Simulation summary

Crystal; Space group; Method; Volume per atom [Å³ per atom]
Na₂CaSe₂; No. 164; PET-OMAD-S (machine-learned potential); 25.3
Al₂Ga₅Ag; No. 1; DFT (r2SCAN); 17.7
Ir₄Sr₇O₁₉; No. 2; DFT (r2SCAN); 13.1
IrFr₅O₆; No. 12; DFT (r2SCAN); 23.5
TiPt3S3Se5; Pm; rev-vdW-DF2; 20.8
Ru₂SrO₆; No. 193; DFT (r2SCAN); 13.8
CrNb₂Ti; No. 123; hybrid DFT (HSE06); 16.0
Li₂SO₄; No. 14; r²SCAN+rVV10; 11.4